intermetallic MgPd5Pt2 (space group Pbam, No. 55) was studied in r2SCAN, where its DOS at the Fermi level equals 1.21 per eV per atom.

As substituting for Si in Ni2SiO4 (space group Fd-3m) (1 in 8) was studied in r2SCAN, where its total spin magnetic moment of the cell equals 31 μ_B and its maximum spin magnetic moment on a single atom equals 1.684 μ_B.

Within r2SCAN+rVV10, the (100) face of palladium(II) disulfate (space group I4/m, No. 87) is found to have a surface ionization energy of 7.14 eV.

K2PtAs2 (space group Cmcm) was studied in r2SCAN, where its ΔE_f equals -0.62 eV atom⁻¹.

Within SOGGA, Ge substituting for Sb (site 2 of 2) in In3AlAs2Sb2 (space group P3m1) (1 in 8) is found to have a substitution energy E_sub of 0.29 eV.

Cu2HgSnTe2Se2 (space group Fmm2, No. 42) was studied in r2SCAN+rVV10, where its 450 nm reflectance equals 31 %, its 550 nm reflectance equals 32 %, its 633 nm reflectance equals 31 % and its 650 nm reflectance equals 31 %.

Ba2MnGaTe5 (space group Cmc21) was studied in r2SCAN+rVV10, where its bulk elastic modulus equals 29 GPa.

Na(H2SeO3)(HSeO3) (space group Pc, No. 7) was studied in r2SCAN, where its b-axis hole mass m_h,b equals 3.5 m_e and its hole band mass in a direction inclined at 8° to [001] equals 11 m_e.

Within WC, Si_i⁰ in ZrNi5Si (zirconium nickel silicide) (space group P4/mmm, No. 123) (supercell size: 28 atoms, reference: pure elements) (remark: doubtful: it includes the strain energy of another functional's geometry) is found to have a ΔE_f of -0.99 eV.

Within r2SCAN+rVV10, C16H10CdCl2N10S2 (space group P-1, No. 2) is found to have a computed direct gap E_g^dir of 2.96 eV.

RbCuMn2Cl8 (space group P-3) was studied in r2SCAN+U+rVV10, where its E_VBM − E_VBM(opposite spin) equals 0.50 eV and its CBM offset between the two spin channels equals 3.87 eV.

Ta2NbGa (space group P4/mmm) was studied in r2SCAN, where its optical absorption per unit volume of a small spherical particle in water between 400 and 700 nm equals 10 μm²/μm³ and its optical absorption per unit volume of a small spherical particle in water between 700 and 1350 nm equals 3.7 μm²/μm³.

K3CeTa2O9 (potassium cerium tantalum oxide) (space group P-3m1, No. 164) was studied in r2SCAN, where its computed full band gap of the gapped spin channel equals 2.42 eV.

Within HSE06, Sr3P3N7 (space group P2/c, No. 13) is found to have a computed direct gap E_g^dir of 4.66 eV and a computed fundamental gap including spin–orbit effects of 4.54 eV.

Within r2SCAN+rVV10, orthorhombic barium chloride is found to have a bulk elastic modulus of 36 GPa. Experimentally, it has a bulk modulus of 47.2 GPa.

Within r2SCAN, La2CrTaN5 (lanthanum chromium tantalum nitride) (space group P21, No. 4) is found to have an atomic volume of 13.8 Å³/atom.